## monoclinic Ca1 Li1 Lu1 Mg1 S4 [No. 10]
GGA-PBEsol results
unit-cell volume (Z = 1): 155.0 Å³
volume per atom: 19.38 Å³

## trigonal Cl6 In1 Sn1 Tm1 [No. 149]
r2SCAN+rVV10 results
unit-cell volume: 281.4 Å³
number of formula units Z: 1
volume per atom: 31.27 Å³

## cubic Re1 S1 Se1 [No. 216]
r2SCAN+rVV10 results
unit-cell volume: 897.6 Å³
number of atoms in the cell: 48

## tetragonal Cu1 Hf4 Zn1 [No. 123]
r²SCAN results
unit-cell volume (6 atoms): 114.2 Å³